compound, space group, method, result
V₃Mo₂B₆, Cmmm, r²SCAN, E_above_hull 19 meV atom⁻¹; cohesive energy of the solid 6.41 eV per atom; N(E_F) 0.50 per eV per atom; unenhanced Sommerfeld coefficient γ 12.9 mJ/(mol K²); density 6.76 g/cm³
Sr₄Sn₂N, I4₁/amd, r²SCAN, E_above_hull 81 meV atom⁻¹; cohesive energy of the solid 3.37 eV per atom; N(E_F) 0.36 per eV per atom; unenhanced Sommerfeld coefficient γ 5.88 mJ/(mol K²); density 4.84 g/cm³; SOC-corrected formation energy -0.729 eV per atom
Bi₃Cu₂Sb₃O₁₄, R3̄m, r²SCAN, E_above_hull 55 meV atom⁻¹; cohesive energy of the solid 4.15 eV per atom; N(E_F) 0.09 per eV per atom; unenhanced Sommerfeld coefficient γ 4.8 mJ/(mol K²); density 7.99 g/cm³; SOC-corrected formation energy -1.248 eV per atom
Ca₂YMgS₄, P2/m, r²SCAN, E_above_hull 56 meV atom⁻¹; cohesive energy of the solid 4.89 eV per atom; N(E_F) 0.23 per eV per atom; unenhanced Sommerfeld coefficient γ 4.32 mJ/(mol K²); density 3.16 g/cm³
Sc₃MgPt₂, P4/mmm, r²SCAN, E_above_hull 90 meV atom⁻¹; cohesive energy of the solid 5.10 eV per atom; N(E_F) 0.56 per eV per atom; unenhanced Sommerfeld coefficient γ 7.98 mJ/(mol K²); density 7.90 g/cm³; SOC-corrected formation energy -0.896 eV per atom
Cu₃AuAl₂, C2/m, r²SCAN, E_above_hull 95 meV atom⁻¹; cohesive energy of the solid 3.89 eV per atom; N(E_F) 0.22 per eV per atom; unenhanced Sommerfeld coefficient γ 3.12 mJ/(mol K²); density 9.02 g/cm³; SOC-corrected formation energy -0.190 eV per atom
Fe₅Ni₄, I4/mmm, r²SCAN, E_above_hull 68 meV atom⁻¹; cohesive energy of the solid 4.69 eV per atom; N(E_F) 0.75 per eV per atom; unenhanced Sommerfeld coefficient γ 15.84 mJ/(mol K²); density 8.38 g/cm³
CrAu8In2, Immm, r²SCAN, E_above_hull 43 meV atom⁻¹; cohesive energy of the solid 3.34 eV per atom; N(E_F) 0.33 per eV per atom; unenhanced Sommerfeld coefficient γ 8.5 mJ/(mol K²); density 15.1 g/cm³; SOC-corrected formation energy -0.097 eV per atom
Y2CoNi3Si4, P-4m2, r²SCAN, E_above_hull 7 meV atom⁻¹; cohesive energy of the solid 5.40 eV per atom; N(E_F) 0.43 per eV per atom; unenhanced Sommerfeld coefficient γ 10.2 mJ/(mol K²); density 5.96 g/cm³
Ba₂PdPt₄As₃, P4̄m2, r²SCAN, E_above_hull 114 meV atom⁻¹; cohesive energy of the solid 4.69 eV per atom; N(E_F) 0.50 per eV per atom; unenhanced Sommerfeld coefficient γ 11.7 mJ/(mol K²); density 11 g/cm³; SOC-corrected formation energy -0.711 eV per atom
Nb₆VMo, I4/mmm, r²SCAN, E_above_hull 28 meV atom⁻¹; cohesive energy of the solid 6.13 eV per atom; N(E_F) 1.11 per eV per atom; unenhanced Sommerfeld coefficient γ 20.96 mJ/(mol K²); density 8.49 g/cm³
MnNiAs, P6̄2m, r²SCAN, E_above_hull 18 meV atom⁻¹; cohesive energy of the solid 3.98 eV per atom; N(E_F) 0.37 per eV per atom; unenhanced Sommerfeld coefficient γ 2.58 mJ/(mol K²); density 7.63 g/cm³
LaMg₃Zn, P2₁/m, r²SCAN, E_above_hull 72 meV atom⁻¹; cohesive energy of the solid 2.24 eV per atom; N(E_F) 0.75 per eV per atom; unenhanced Sommerfeld coefficient γ 8.90 mJ/(mol K²); density 3.73 g/cm³
PdNb₄Se₈, P6₃/mmc, r²SCAN, E_above_hull 0.0 meV atom⁻¹; cohesive energy of the solid 4.79 eV per atom; N(E_F) 0.66 per eV per atom; unenhanced Sommerfeld coefficient γ 20.3 mJ/(mol K²); density 6.74 g/cm³
LuRhAl, Pnma, r²SCAN, E_above_hull 0.0 meV atom⁻¹; cohesive energy of the solid 5.44 eV per atom; N(E_F) 0.49 per eV per atom; unenhanced Sommerfeld coefficient γ 3.51 mJ/(mol K²); density 9.29 g/cm³
Li₃ZnGa, P2₁/m, r²SCAN, E_above_hull 5 meV atom⁻¹; cohesive energy of the solid 2.08 eV per atom; N(E_F) 0.23 per eV per atom; unenhanced Sommerfeld coefficient γ 2.75 mJ/(mol K²); density 3.47 g/cm³
Cu₄Au₂Al, Cmmm, r²SCAN, E_above_hull 63 meV atom⁻¹; cohesive energy of the solid 3.81 eV per atom; N(E_F) 0.34 per eV per atom; unenhanced Sommerfeld coefficient γ 5.53 mJ/(mol K²); density 11.3 g/cm³; SOC-corrected formation energy -0.106 eV per atom
Sr₂AlO₄, I4/mmm, r²SCAN, E_above_hull 60 meV atom⁻¹; cohesive energy of the solid 5.56 eV per atom; N(E_F) 0.32 per eV per atom; unenhanced Sommerfeld coefficient γ 5.32 mJ/(mol K²); density 4.91 g/cm³
Ti2RhCu, P4/mmm, r²SCAN, E_above_hull 65 meV atom⁻¹; cohesive energy of the solid 5.12 eV per atom; N(E_F) 0.64 per eV per atom; unenhanced Sommerfeld coefficient γ 6.00 mJ/(mol K²); density 7.50 g/cm³
Mg₁₄AlSb, P6̄m2, r²SCAN, E_above_hull 59 meV atom⁻¹; cohesive energy of the solid 1.90 eV per atom; N(E_F) 0.34 per eV per atom; unenhanced Sommerfeld coefficient γ 13.0 mJ/(mol K²); density 2.30 g/cm³; SOC-corrected formation energy -0.024 eV per atom
BaIn₃Bi₃, R3̄, r²SCAN+rVV10, E_above_hull 70 meV atom⁻¹; cohesive energy of the solid 2.87 eV per atom; N(E_F) 0.27 per eV per atom; unenhanced Sommerfeld coefficient γ 4.48 mJ/(mol K²); density 7.36 g/cm³; SOC-corrected formation energy -0.315 eV per atom
Zr₆Pd₅Au, C2/m, r²SCAN, E_above_hull 75 meV atom⁻¹; cohesive energy of the solid 5.43 eV per atom; N(E_F) 0.87 per eV per atom; unenhanced Sommerfeld coefficient γ 24.6 mJ/(mol K²); density 9.56 g/cm³; SOC-corrected formation energy -0.599 eV per atom
Hf₆PtSn, Pm3̄, r²SCAN, E_above_hull 73 meV atom⁻¹; cohesive energy of the solid 6.29 eV per atom; N(E_F) 1.00 per eV per atom; unenhanced Sommerfeld coefficient γ 18.96 mJ/(mol K²); density 14.03 g/cm³; SOC-corrected formation energy -0.405 eV per atom
Cu2HfIn, Fm-3m, r²SCAN, E_above_hull 0.0 meV atom⁻¹; cohesive energy of the solid 4.35 eV per atom; N(E_F) 0.30 per eV per atom; unenhanced Sommerfeld coefficient γ 2.84 mJ/(mol K²); density 10.91 g/cm³; SOC-corrected formation energy -0.211 eV per atom
Rb₃Ce₂HfSe₆, C2/m, r²SCAN+rVV10, E_above_hull 49 meV atom⁻¹; cohesive energy of the solid 4.64 eV per atom; N(E_F) 0.51 per eV per atom; unenhanced Sommerfeld coefficient γ 14.4 mJ/(mol K²); density 5.39 g/cm³; SOC-corrected formation energy -1.799 eV per atom
FeRh₉Zn₂, P4/mmm, r²SCAN, E_above_hull 80 meV atom⁻¹; cohesive energy of the solid 4.84 eV per atom; N(E_F) 1.00 per eV per atom; unenhanced Sommerfeld coefficient γ 28.2 mJ/(mol K²); density 11.33 g/cm³
CaInSn, P2₁/c, r²SCAN, E_above_hull 76 meV atom⁻¹; cohesive energy of the solid 3.08 eV per atom; N(E_F) 0.19 per eV per atom; unenhanced Sommerfeld coefficient γ 1.35 mJ/(mol K²); density 5.20 g/cm³; SOC-corrected formation energy -0.499 eV per atom
Rb₂Cu₂Cl₅, Ima2, r²SCAN+rVV10, E_above_hull 10 meV atom⁻¹; cohesive energy of the solid 3.29 eV per atom; N(E_F) 0.33 per eV per atom; unenhanced Sommerfeld coefficient γ 7.11 mJ/(mol K²); density 3.38 g/cm³
Hf₂NiP, P2₁/m, r²SCAN, E_above_hull 0.0 meV atom⁻¹; cohesive energy of the solid 6.23 eV per atom; N(E_F) 0.51 per eV per atom; unenhanced Sommerfeld coefficient γ 4.80 mJ/(mol K²); density 11.53 g/cm³; SOC-corrected formation energy -1.040 eV per atom
La3Au4Zn4, Immm, r²SCAN, E_above_hull 4 meV atom⁻¹; cohesive energy of the solid 3.53 eV per atom; N(E_F) 0.67 per eV per atom; unenhanced Sommerfeld coefficient γ 17.3 mJ/(mol K²); density 10.21 g/cm³; SOC-corrected formation energy -0.708 eV per atom
LuAlSi, Cmcm, r²SCAN, E_above_hull 0.0 meV atom⁻¹; cohesive energy of the solid 4.82 eV per atom; N(E_F) 0.26 per eV per atom; unenhanced Sommerfeld coefficient γ 1.86 mJ/(mol K²); density 6.94 g/cm³
Bi₃O₂(PO₄)₂, P1̄, r²SCAN, E_above_hull 84 meV atom⁻¹; cohesive energy of the solid 4.61 eV per atom; N(E_F) 0.25 per eV per atom; unenhanced Sommerfeld coefficient γ 9.0 mJ/(mol K²); density 6.81 g/cm³; SOC-corrected formation energy -1.707 eV per atom